We ran r2SCAN on cubic sodium yttrium boride (NaYB12) [Fm-3m] and found that its average volume per atom is 10 Å3/atom. When tetragonal Mn-Co-Ga compound Mn3CoGa4 [P4/mmm] ((110)-plane biaxial strain: +1%) is calculated with PET-OMat-S (machine-learned potential), the average volume per atom is 13 Å3/atom. We ran r2SCAN on hexagonal Ti2WC2Si [P-6m2] and found that its average volume per atom is 12 Å3/atom. When hexagonal Nb-Ni-Cu compound Nb2Ni3Cu [P6_3/mmc] is calculated with r2SCAN, the average volume per atom is 13 Å3/atom.